DFT results

Formula, Space group, System, Functional, Remark, Result
MgCd2Cl6, C2/m, -, r²SCAN+D3(BJ), without LO-TO splitting, highest phonon wavenumber at q = 0 (without LO–TO splitting) 302 1/cm
ordered Sr₀.₅Ca₀.₅O, #141, holes, r²SCAN + SOC, -, thermoelectric power (TEP) at 300 K with doping of 1e+18 per cubic centimetre 721 uV/K; thermoelectric power (TEP) at 300 K with doping of 1e+19 per cubic centimetre 523 uV/K; thermoelectric power (TEP) at 300 K with doping of 1e+20 per cubic centimetre 330 uV/K; thermoelectric power (TEP) at 300 K with doping of 1e+21 per cubic centimetre 168 uV/K
AuNbTaZn, #35, -, r2SCAN meta-GGA, -, width of the hyperbolic frequency range 0.00 eV; avg. Im ε_inter for λ from 800 to 2500 nm 52
RuO4, P-43n, -, r²SCAN+rVV10, -, dimensionless Fröhlich parameter α (electrons) 0.52; large electron polaron binding energy 48.5 meV; electron large-polaron effective mass 2.736 m0; Fröhlich α_h 0.72; static dielectric constant ε_0 in the Fröhlich polaron model 3.6; ⟨ħω_LO⟩ 93 meV
B₂GaNi₇, #139, -, r2SCAN meta-GGA, -, average Bader volume per Ni atom 10.6 Å³; average Bader volume per Ga atom 10.8 Å³; average Bader volume per B atom 7.6 Å³
Ge₂Nd₂Zn₁₅, #166, -, r2SCAN meta-GGA, -, K_0 88 GPa
ordered Hf₀.₅Zr₀.₅B₂, #71, -, r2SCAN meta-GGA, -, spectral reflectance R(λ) at 450 nm 51 %; spectral reflectance R(λ) at 550 nm 52 %; spectral reflectance R(λ) at 633 nm 53 %; spectral reflectance R(λ) at 650 nm 54 %
OV, #59, -, r²SCAN+U, -, magnetization 0.00 T; energy advantage of parallel spin alignment over the best alternative arrangement -329.4 meV per magnetic atom
Nb6V2W, P-1, -, r2SCAN meta-GGA, -, average Bader volume per Nb atom 17.3 Å³; average Bader volume per V atom 14.2 Å³; average Bader volume per W atom 20.1 Å³
AgSnSr, #194, -, DFT (PBEsol), -, minimum optical phonon frequency ω_min at the Γ point (imaginary modes negative) 12.51 1/cm
AuRu₃Y₄, #123, -, r2SCAN meta-GGA, -, electron occupation of the 4d subshell per yttrium atom 2.1; occupied Y 4d band center relative to the Fermi level -1.91 eV; electron occupation of the 4d subshell per ruthenium atom 7.5; occupied Ru 4d band center relative to the Fermi level -1.48 eV; electron occupation of the 5d subshell per gold atom 9.5; occupied Au 5d band center relative to the Fermi level -5.12 eV
CoPt₆W, #12, -, r2SCAN meta-GGA, -, V_zz(W) -2.02 ×10²¹ V/m²; η_Q(W) 0.69; V_zz(Co) -3.46 ×10²¹ V/m²; η_Q(Co) 0.62; absolute value of eQV_zz/h at the cobalt nucleus 35.1 MHz; highest-frequency Co NQR line 7.22 MHz
HoKS₂, #166, n-type conduction, HSE06 hybrid DFT, -, (PF/τ)_max (300 K) 12 ×10¹⁰ W/(m K² s); (PF/τ)_max (600 K) 34 ×10¹⁰ W/(m K² s); (PF/τ)_max (900 K) 62 ×10¹⁰ W/(m K² s)
Ba(110) on top of YB-terminated YB₂(112̄1) (aluminium diboride structure), -, -, r²SCAN+rVV10, -, interfacial work of separation 1.74 J m-2; work of adhesion (capped at twice the metal surface energy) 0.80 J m-2; contact angle θ 0 °; interfacial spacing d 2.06 Å
CrPt, P4/mmm, -3% uniaxial strain along [001], mBEEF, -, net magnetic moment μ 0.00 Bohr magnetons per atom
Ge₃MgSr, #63, "(001)-oriented surface, 6.1 Å film", HSE06 hybrid DFT, doubtful, electronic DOS in a window of about ±0.2 eV centered on the Fermi energy 0.285 states/eV per atom
FeIr₂V, #123, -, r2SCAN meta-GGA, -, V_zz(V) 0.21 ×10²¹ V/m²; η_Q(V) 0.00; highest-frequency V NQR line 0.056 MHz; V_zz(Fe) 1.15 ×10²¹ V/m²; η_Q(Fe) 0.00
NTiZr₃, #12, -, r2SCAN meta-GGA, -, mean Bader effective charge Q_B of Zr 0.47 e; mean Bader effective charge Q_B of Ti 0.57 e; mean Bader effective charge Q_B of N -1.97 e
Sr4GeAs4, P42/nmc, -, r²SCAN + SOC, -, hole-band spin splitting 0.00 meV; spin-splitting parameter α of the valence band 0.00 eV Å; conduction-electron spin splitting 0.00 meV; SOC-induced spin-splitting parameter α (conduction band) 0.00 eV Å
GaNaTe₄Zn₂, #121, -, "r²SCAN for the defects, against the other code's G0W0 band edges", -, p-type doping limit above the G0W0 VBM 1.50 eV; n-type Fermi-level limit below the G₀W₀ conduction band edge 0.33 eV
Ag₂S₄ThTl₂, #12, -, r²SCAN+rVV10, -, V_zz(Tl) -5.12 ×10²¹ V/m²; η_Q(Tl) 0.04; V_zz(Ag) 0.89 ×10²¹ V/m²; η_Q(Ag) 0.18; V_zz(Th) 17.8 ×10²¹ V/m²; η_Q(Th) 0.55
Cs₂F₄Nb, #139, -, HSE12, doubtful: this method may have relaxed the cell to another structure than the given one, frequency of the highest optical mode at Γ in the computed cell 410.1 1/cm
HfSn₄Ti₆, #166, -, r2SCAN meta-GGA, -, mean Bader effective charge Q_B of Hf 1.32 e; mean Bader effective charge Q_B of Ti 0.84 e; mean Bader effective charge Q_B of Sn -1.59 e
CuNi₂, #164, -, r2SCAN meta-GGA, -, net magnetic moment μ 0.42 Bohr magnetons per atom